DFT results

Y$_{2}$AuSb$_{4}$ (P$\bar{4}$m2); r²SCAN+rVV10; imaginary part of the interband dielectric function at 0.5 eV 37; imaginary part of the interband dielectric function at 0.75 eV 25; imaginary part of the interband dielectric function at 1 eV 26; imaginary part of the interband dielectric function at 1.25 eV 22; imaginary part of the interband dielectric function at 1.5 eV 12; imaginary part of the interband dielectric function at 2 eV 12
CaAl3 (Pmmn); r²SCAN; imaginary part of the interband dielectric function at 3 eV 15; imaginary part of the interband dielectric function at 5 eV 3.8
TiCuSi$_{2}$ (P4/nmm); r²SCAN; imaginary part of the interband dielectric function at 3 eV 16; imaginary part of the interband dielectric function at 5 eV 14
CaAu$_{5}$In$_{2}$ (Immm); r²SCAN; imaginary part of the interband dielectric function at 3 eV 5.8; imaginary part of the interband dielectric function at 5 eV 4.0
Zn$_{11}$In$_{3}$ (Immm); r²SCAN; imaginary part of the interband dielectric function at 3 eV 5.6; imaginary part of the interband dielectric function at 5 eV 1.1
Y3Se2 (P-3m1); r²SCAN+rVV10; imaginary part of the interband dielectric function at 3 eV 2.9; imaginary part of the interband dielectric function at 5 eV 5.7
Y$_{3}$AuC$_{2}$ (P6$_{3}$/mmc); r²SCAN; imaginary part of the interband dielectric function at 3 eV 9.1; imaginary part of the interband dielectric function at 5 eV 4.8
BaSrCuGeSi$_{2}$ (Fmmm); r²SCAN; imaginary part of the interband dielectric function at 3 eV 12; imaginary part of the interband dielectric function at 5 eV 7.4
Sr$_{2}$Pd$_{6}$Si (R$\bar{3}$m); r²SCAN; imaginary part of the interband dielectric function at 3 eV 12; imaginary part of the interband dielectric function at 5 eV 5.0
Zr$_{4}$Zn$_{2}$In$_{5}$ (P2/m); r²SCAN; imaginary part of the interband dielectric function at 3 eV 17; imaginary part of the interband dielectric function at 5 eV 12
Ag$_{5}$ZnGa$_{4}$ (C2/m); r²SCAN; imaginary part of the interband dielectric function at 0.5 eV 96; imaginary part of the interband dielectric function at 0.75 eV 68; imaginary part of the interband dielectric function at 1 eV 40; imaginary part of the interband dielectric function at 1.25 eV 37; imaginary part of the interband dielectric function at 1.5 eV 33; imaginary part of the interband dielectric function at 2 eV 24
CaIr$_{2}$Al$_{2}$ (P4/mbm); r²SCAN; imaginary part of the interband dielectric function at 3 eV 9.3; imaginary part of the interband dielectric function at 5 eV 6.2
CaMn$_{6}$Ge$_{6}$ (P6/mmm); r²SCAN; imaginary part of the interband dielectric function at 3 eV 14; imaginary part of the interband dielectric function at 5 eV 13
ordered Ba$_{0.5}$Ca$_{0.5}$Rh$_{2}$ (F$\bar{4}$3m); r²SCAN; imaginary part of the interband dielectric function at 0.5 eV 71; imaginary part of the interband dielectric function at 0.75 eV 63; imaginary part of the interband dielectric function at 1 eV 47; imaginary part of the interband dielectric function at 1.25 eV 31; imaginary part of the interband dielectric function at 1.5 eV 31; imaginary part of the interband dielectric function at 2 eV 18
ZnGaSn (F$\bar{4}$3m); r²SCAN; imaginary part of the interband dielectric function at 0.5 eV 33; imaginary part of the interband dielectric function at 0.75 eV 49; imaginary part of the interband dielectric function at 1 eV 62; imaginary part of the interband dielectric function at 1.25 eV 42; imaginary part of the interband dielectric function at 1.5 eV 24; imaginary part of the interband dielectric function at 2 eV 16
Ni$_{5}$CuZn$_{3}$ (P$\bar{6}$2m); r²SCAN; imaginary part of the interband dielectric function at 0.5 eV 51; imaginary part of the interband dielectric function at 0.75 eV 45; imaginary part of the interband dielectric function at 1 eV 33; imaginary part of the interband dielectric function at 1.25 eV 29; imaginary part of the interband dielectric function at 1.5 eV 25; imaginary part of the interband dielectric function at 2 eV 15
VW$_{5}$Cr$_{4}$ (P4/mmm); r²SCAN; imaginary part of the interband dielectric function at 0.5 eV 88; imaginary part of the interband dielectric function at 0.75 eV 40; imaginary part of the interband dielectric function at 1 eV 55; imaginary part of the interband dielectric function at 1.25 eV 43; imaginary part of the interband dielectric function at 1.5 eV 33; imaginary part of the interband dielectric function at 2 eV 29
Zr4TaIn3 (I4/mmm); r²SCAN; imaginary part of the interband dielectric function at 0.5 eV 42; imaginary part of the interband dielectric function at 0.75 eV 44; imaginary part of the interband dielectric function at 1 eV 32; imaginary part of the interband dielectric function at 1.25 eV 34; imaginary part of the interband dielectric function at 1.5 eV 35; imaginary part of the interband dielectric function at 2 eV 29
Ta$_{10}$Nb (C2/m); r²SCAN; imaginary part of the interband dielectric function at 3 eV 15; imaginary part of the interband dielectric function at 5 eV 16
Y5As4S (I4/m); r²SCAN; imaginary part of the interband dielectric function at 3 eV 8.7; imaginary part of the interband dielectric function at 5 eV 8.8
Sr$_{2}$ScAu$_{4}$Ga$_{3}$ (P$\bar{4}$m2); r²SCAN; imaginary part of the interband dielectric function at 0.5 eV 72; imaginary part of the interband dielectric function at 0.75 eV 56; imaginary part of the interband dielectric function at 1 eV 37; imaginary part of the interband dielectric function at 1.25 eV 21; imaginary part of the interband dielectric function at 1.5 eV 25; imaginary part of the interband dielectric function at 2 eV 15
La3RhTe2 (I4/mmm); r²SCAN+rVV10; imaginary part of the interband dielectric function at 0.5 eV 18; imaginary part of the interband dielectric function at 0.75 eV 9.7; imaginary part of the interband dielectric function at 1 eV 6.1; imaginary part of the interband dielectric function at 1.25 eV 1.7; imaginary part of the interband dielectric function at 1.5 eV 3.1; imaginary part of the interband dielectric function at 2 eV 4.2